First-principles data

[G0W0@r²SCAN] olivine-type Mg2SnSe4: theoretical minimum direct gap minus fundamental gap from G0W0, excluding exciton binding = 0.00 eV
[G0W0@r²SCAN] orthorhombic Sc3RhS6 (space group F222): theoretical minimum direct gap minus fundamental gap from G0W0, excluding exciton binding = 0.25 eV